Simulation summary

RbBaBr3 (space group R3c) by r2SCAN+rVV10 -> ρ_calc 3.53 g/cc, E_compound − E_competing phases 84 meV per atom, cohesive energy 3.75 eV per atom